PBEsol predicts that Li6Zn5Sn (space group Immm) has a density of 4.534 g/cm³, a mean distance to the nearest neighbour of 2.636 Å, a lattice constant a of 4.258 Å, a lattice constant b of 6.602 Å, a lattice constant c of 12.70 Å and a mean distance from Li to its 14 nearest neighbours of 2.867 Å.

r2SCAN predicts that Ti3ZnO (space group P63/mmc) has a density of 5.495 g/cm³, a mean distance to the nearest neighbour of 2.230 Å, a lattice constant a of 5.709 Å, a lattice constant c of 4.818 Å and a mean distance from the O site to its 6 nearest neighbours of 2.074 Å.